We ran r2SCAN+U on NaCrW2O8 (space group P2/c) and found that its elastic constant C44 is 80.5 GPa, its elastic constant C55 is 52.4 GPa, its elastic constant C66 is 39.3 GPa, its elastic constant C15 is -2.4 GPa, its elastic constant C25 is -18.0 GPa and its elastic constant C35 is 20.1 GPa.

We ran r2SCAN on HfRuSi (space group No. 189) and found that its density is 10.98 g/cc, its cohesive energy is 6.76 eV atom⁻¹ and its density of states at the Fermi energy is 0.385 per eV per atom.